DFT results

We ran r2SCAN + SOC on n-type carriers in K₂PbCr₂O₈ [R3̄m, #166] and found that its peak relaxation-time-normalized power factor at room temperature is 8.1 ×10¹⁰ W/(m K² s), its peak relaxation-time-normalized power factor at 600 K is 15 ×10¹⁰ W/(m K² s) and its peak relaxation-time-normalized power factor at 900 K is 22 ×10¹⁰ W/(m K² s).
We ran HSE06 + SOC on n-type carriers in sulvanite-type Cu₃NbTe₄ and found that its peak relaxation-time-normalized power factor at room temperature is 14 ×10¹⁰ W/(m K² s), its peak relaxation-time-normalized power factor at 600 K is 31 ×10¹⁰ W/(m K² s) and its peak relaxation-time-normalized power factor at 900 K is 45 ×10¹⁰ W/(m K² s).